SrCa2YbSb2O (#107) by r2SCAN+rVV10 → avg. Bader charge (Sr) 1.40 e, avg. Bader charge (Ca) 1.39 e, avg. Bader charge (Yb) 1.42 e, avg. Bader charge (Sb) -2.03 e, avg. Bader charge (O) -1.53 e
Sc8C3OSe3 (#166) by r2SCAN → avg. Bader charge (Sc) 1.62 e, avg. Bader charge (C) -2.38 e, avg. Bader charge (O) -1.51 e, avg. Bader charge (Se) -1.44 e
Sc4Mg3In (#166) by r2SCAN → avg. Bader charge (Sc) 1.08 e, avg. Bader charge (Mg) -0.49 e, avg. Bader charge (In) -2.84 e
LaMn6GaGe5 (Amm2) by r2SCAN → avg. Bader charge (La) 1.38 e, avg. Bader charge (Mn) 0.40 e, avg. Bader charge (Ga) -0.23 e, avg. Bader charge (Ge) -0.72 e